{"compound": "amorphous Si0.8La0.2O1.9 on GaN", "method": "DFT (r2SCAN)", "remark": "a learned potential made the glass", "gate dielectric density [g/cm3]": 3.149, "gate dielectric optical permittivity ε_opt": 2.517}
{"compound": "RbRh5S8", "space_group": "C2/m, no. 12", "method": "DFT (r2SCAN)", "rubidium electric field gradient (Vzz) [×10²¹ V/m²]": -5.02, "Rb quadrupolar asymmetry parameter ηQ": 0.76, "abs(CQ) for Rb [MHz]": 16.2, "highest ν_NQR(Rb) [MHz]": 8.85}
{"compound": "Ta2CSe2", "space_group": "R-3m", "method": "r²SCAN+rVV10", "Ta 5d projected DOS at the Fermi level (states/eV per Ta atom)": 0.28, "C 2p projected DOS at the Fermi level (states/eV per C atom)": 0.057, "Se 4p projected DOS at the Fermi level (states/eV per Se atom)": 0.13}
{"compound": "orthorhombic CaTiO3", "space_group": "Pnma, no. 62", "method": "DFT (r2SCAN)", "magnetization M [μB/atom]": 0.00}
{"compound": "FeCoPt6", "space_group": "P4/mmm, no. 123", "method": "DFT (r2SCAN)", "magnetization M [μB/atom]": 0.00}
{"compound": "BaSc2Te4", "space_group": "Pnma, no. 62", "system": "(111) facet", "method": "DFT (r2SCAN)", "surface energy [J/m2]": 0.53}
{"compound": "Ca4PtZn3", "space_group": "Pmm2, no. 25", "method": "DFT (r2SCAN)", "formation energy from the elements [eV per atom]": -0.48}
{"compound": "Ca4In2O", "space_group": "I4_1/amd, no. 141", "method": "DFT (r2SCAN)", "450 nm reflectance [%]": 49, "550 nm reflectance [%]": 51, "633 nm reflectance [%]": 52, "650 nm reflectance [%]": 52}
{"compound": "Ba3Pd3Sn", "space_group": "Cmcm, no. 63", "method": "DFT (r2SCAN)", "K0 [GPa]": 43}
{"compound": "Na2PbF2I4", "space_group": "I4/mmm, no. 139", "method": "DFT-PBEsol", "V/N [Å³ per atom]": 30.3}
{"compound": "Zr2SOH2Br2", "space_group": "Pm, no. 6", "system": "+3.6% shear strain between [100] and [010]", "method": "r²SCAN+rVV10", "median ħω of optical transitions [eV]": 5.969, "strain-induced change in total energy [meV atom⁻¹]": 4.900, "stress in shear [GPa]": 2.528}
{"compound": "Ba6HgTe3I2", "space_group": "C2/m, no. 12", "method": "r²SCAN+rVV10", "occupation n_5p per Te atom": 5.4, "tellurium 5p band centre (filled states only, Fermi level at zero) [eV]": -3.34, "occupation n_5p per I atom": 5.7, "iodine 5p band centre (filled states only, Fermi level at zero) [eV]": -5.35}
{"compound": "Y2ZnAs", "space_group": "Amm2, no. 38", "method": "DFT (r2SCAN)", "elastic modulus c11 [GPa]": 142, "elastic modulus c12 [GPa]": 63.7, "elastic modulus c13 [GPa]": 30.6, "elastic modulus c22 [GPa]": 122, "elastic modulus c23 [GPa]": 47.7, "elastic modulus c33 [GPa]": 159}
{"compound": "ZnGa3ON3", "space_group": "P1, no. 1", "method": "hybrid DFT (HSE06)", "calculated minimum direct band gap [eV]": 0.85, "calculated Eg^SOC [eV]": 0.85, "calculated minimum direct band gap with spin-orbit coupling [eV]": 0.85}
{"compound": "C14H19NO3S", "space_group": "P-1, no. 2", "method": "r²SCAN+rVV10", "hole mass along the a-axis [mₑ]": 2.9, "hole effective mass along [001] [mₑ]": 18}
{"compound": "K2CuHgSiAs3", "space_group": "Pm, no. 6", "method": "an independent-particle absorption spectrum (r²SCAN, shifted to HSE06's gap)", "calculated absorption onset offset E_onset − Eg [eV]": 0.28, "birefringence at a wavelength of 589 nm": 1.680, "real part of the complex refractive index at 589 nm": 3.22}